First-principles data

Ba$_3$In$_2$As$_4$ (space group C2/m, #12) by r2SCAN+rVV10 => distance to the next valence band 0.42 eV
Y$_3$Rh$_9$Sn$_3$Ge$_2$ (space group P-62m, #189) by r²SCAN => quadrupole coupling size (Ge) 20.9 MHz, highest NQR line (Ge) 3.48 MHz